C4Cr3NbTa4 [Pm] was studied in PBEsol, where its cell volume equals 145.6 Å³ and its number of atoms in the cell equals 12. MgO8PbPt6 [Pm-3] was studied in PBE, where its cell volume equals 200.2 Å³, its number of atoms in the cell equals 16 and its volume per atom equals 12.51 Å³. Cl6Tl2W [Fm-3m] was studied in r2SCAN, where its cell volume equals 953.7 Å³ and its number of formula units Z equals 4. HfN5Y4 [Immm] was studied in LDA, where its cell volume (Z = 2) equals 265.6 Å³. Within r2SCAN, FeB-type SiTh is found to have a cell volume of 195.1 Å³ and a number of formula units Z of 4. Cu2ScZr [P4/mmm] was studied in PBEsol, where its cell volume (Z = 1) equals 66.34 Å³ and its volume per atom equals 16.58 Å³. Within PBEsol, N7V3W4 [P3m1] is found to have a cell volume (Z = 1) of 131.2 Å³ and a volume per atom of 9.369 Å³. Within PBE, BeCo2Si [Fm-3m] is found to have a cell volume of 155.1 Å³ and a number of atoms in the cell of 16. Within SevenNet-0 (machine-learned potential), Cr3Ti [Immm] (remark: doubtful: it relaxed to a cell whose proportions differ from the given one's by over 8%) is found to have a cell volume (8 atoms) of 101.8 Å³. HfPd7 [Fm-3m] was studied in r2SCAN, where its cell volume equals 492.6 Å³ and its number of formula units Z equals 4. Within r2SCAN, CdF6MgNa2 [P21/c] is found to have a cell volume of 248.8 Å³ and a number of formula units Z of 2. Cu4Zn4Ga [I4/mmm] was studied in r2SCAN, where its cell volume equals 230.6 Å³ and its number of formula units Z equals 2. Na3AlAs2 [Ibam] was studied in r2SCAN, where its cell volume equals 577.9 Å³ and its number of formula units Z equals 4. AuBi8Pt2 [C2/m] was studied in r2SCAN+rVV10, where its cell volume equals 608.7 Å³, its number of atoms in the cell equals 22 and its volume per atom equals 27.67 Å³. Ag2CuPS4 [I-4] was studied in PET-OMAD-S (machine-learned potential), where its cell volume equals 307.9 Å³ and its number of atoms in the cell equals 16. ZnMo2O6 [P1] was studied in r2SCAN, where its cell volume equals 108.1 Å³, its number of formula units Z equals 1 and its volume per atom equals 12.01 Å³. ScTa2Au2 [I4/mmm] was studied in r2SCAN, where its cell volume (10 atoms) equals 186.3 Å³ and its volume per atom equals 18.63 Å³. Within LDA, Al2AsP [P3m1] is found to have a cell volume of 85.14 Å³ and a number of atoms in the cell of 4. B20 AlPt was studied in r2SCAN, where its cell volume (8 atoms) equals 116.2 Å³ and its volume per atom equals 14.52 Å³. B2 CaCd [Pm-3m] was studied in PBEsol, where its cell volume equals 53.56 Å³ and its number of atoms in the cell equals 2. PtSc2SnO6 [R3] was studied in r2SCAN, where its cell volume (hexagonal axes) equals 366.6 Å³ and its number of atoms in the cell equals 30. Within r2SCAN, tetragonal N3Nb4 is found to have a cell volume of 166.5 Å³, a number of formula units Z of 2 and a volume per atom of 11.89 Å³. Within optB88-vdW, AlB5P6 [Amm2] is found to have a cell volume of 427.0 Å³, a number of atoms in the cell of 24 and a volume per atom of 17.79 Å³. Within PET-OMat-S (machine-learned potential), CuScSe2 [I-42d] is found to have a cell volume (Z = 4) of 394.4 Å³ and a volume per atom of 24.65 Å³.